Computed values

We ran Boltzmann transport at a constant relaxation time (r2SCAN's bands fitted to HSE06's, with spin-orbit coupling) on Ba2Sr4Ge3N4 (Ccce) (temperature: 300, bands: hse06) and found that its Seebeck coefficient α (no doping, 300 K) is 154 μV K⁻¹.